CuMn₃O₈ (R3̄m, #166) / r²SCAN+U+rVV10 / energy above hull: 187 meV/atom / states at Fermi level: 0.18 per eV per atom / unenhanced Sommerfeld coefficient: 5.0 mJ/(mol K²) / density: 4.76 g/cm³